compound; functional; remark; result
Si2N2O (110) contacted by TaSi2 (10-11); r2SCAN+rVV10 with HSE06 band edges; this method failed a lab check: a barrier's change between two metals on one substrate; "barrier height ΦBn 3.80 eV; barrier height ΦBp 2.85 eV"
Al5C3N (0001) contacted by LiTl (111); r2SCAN+rVV10 with HSE06 band edges; this method failed a lab check: a barrier's change between two metals on one substrate; "barrier height ΦBn 0.484 eV; barrier height ΦBp 1.82 eV"
HfS3 (001) contacted by YAg (110); r2SCAN+rVV10 with HSE06 band edges; this method failed a lab check: a barrier's change between two metals on one substrate; "barrier height ΦBn 0.0943 eV; barrier height ΦBp 1.84 eV"
IrSi/AlGaN2 (000-1) Schottky contact; r2SCAN with HSE06 band edges; this method failed its lab check; "barrier height ΦBn 1.75 eV; barrier height ΦBp 2.43 eV"
RhIn/SiGe (001) Schottky contact; r2SCAN with HSE06 band edges; this method failed its lab check; "barrier height ΦBn 0.77 eV; barrier height ΦBp 0.27 eV"
Cu2CdGeSe4 (001) contacted by FeAl3Si2 (001); r2SCAN+rVV10 with HSE06 band edges; this method failed a lab check: a barrier's change between two metals on one substrate; "barrier height ΦBn -0.539 eV; barrier height ΦBp 1.37 eV"
C49-TiSi2/Si (001) Schottky contact, with Ca segregated at the interface; r2SCAN with HSE06 band edges; this method failed its lab check; "barrier height ΦBn 0.11 eV; barrier height ΦBp 1.01 eV"
Na2PtO2 (001) contacted by Cs (110); r2SCAN+rVV10 with HSE06 band edges; this method failed a lab check: a barrier's change between two metals on one substrate; "barrier height ΦBn 0.78 eV; barrier height ΦBp 2.41 eV"
Rh (111) in contact with calcite-type CaCO3 (10−14); r2SCAN+rVV10 with HSE06 band edges; -; barrier height ΦBn 3.92 eV
R32 Ni3S2(10-11) on Pn-3m SiC2N4(100); r2SCAN+rVV10 with HSE06 band edges; this method failed a lab check: a barrier's change between two metals on one substrate; "barrier height ΦBn 3.70 eV; barrier height ΦBp 1.86 eV"
Y2Ti2O7 (110) contacted by TaSb2 (001); r2SCAN+rVV10 with HSE06 band edges; this method failed a lab check: a barrier's change between two metals on one substrate; "barrier height ΦBn 0.51 eV; barrier height ΦBp 3.99 eV"
Zn(0001) on Si2N2O(010) (sinoite structure); r2SCAN+rVV10 with HSE06 band edges; -; barrier height ΦBn 4.07 eV
Sc3Si5 on Si(110), with segregated Se; r2SCAN with HSE06 band edges; this method failed its lab check; "barrier height ΦBn 0.34 eV; barrier height ΦBp 0.78 eV"
Fd-3m Fe3O4(100) on P4/nmm ThOS(001); r2SCAN+rVV10 with HSE06 band edges; this method failed a lab check: a barrier's change between two metals on one substrate; "barrier height ΦBn -0.264 eV; barrier height ΦBp 2.11 eV"
ferroelectric orthorhombic ZrO2 (100) contacted by LaSb (100); r2SCAN+rVV10 with HSE06 band edges; this method failed a lab check: a barrier's change between two metals on one substrate; "barrier height ΦBn 1.27 eV; barrier height ΦBp 4.23 eV"
Ba2ZnBi2 (011) contacted by ZrMo2 (110); r2SCAN+rVV10 with HSE06 band edges; this method failed a lab check: a barrier's change between two metals on one substrate; "barrier height ΦBn 0.09 eV; barrier height ΦBp -0.06 eV"